Sr1 Y1 (P4/nmm, #129) by r2SCAN meta-GGA → η_Q(Sr) 0.00, η_Q(Y) 0.00